Computed values

| Crystal | Symmetry | Functional | Result |
|---|---|---|---|
| VNi6Rh2 | C2/m | DFT-r2SCAN | unit cell volume (18 atoms) 208.1 Å³ |
| Br4 Mo1 Rb1 | C2/c | DFT-r2SCAN | unit cell volume 774.7 Å³; number of atoms in the cell 24 |
| Ni1 O6 Pt1 Rh2 | R3 | r2SCAN+U | cell volume V (hexagonal axes, 30 atoms) 316.5 Å³ |
| Al2 As1 P1 | P4̄m2 | DFT (LDA) | unit cell volume 84.67 Å³; number of formula units Z 1 |
| B4 Cd1 H16 Mg1 | Cmm2 | DFT-PBEsol | conventional cell volume 383.8 Å³; number of formula units Z 2 |
| Ca4 F4 S1 Te1 | C2/m | DFT-PBEsol | volume of the conventional unit cell 383.2 Å³; number of atoms in the cell 20 |
| Hf2 N5 Nb1 Zr2 | R3m | SevenNet-0 (machine-learned potential) | conventional cell volume (hexagonal axes, 30 atoms) 354.6 Å³ |
| CsNaSe | P42/mmc | DFT-PBEsol | cell volume V (6 atoms) 237.2 Å³; volume per atom 39.53 Å³ |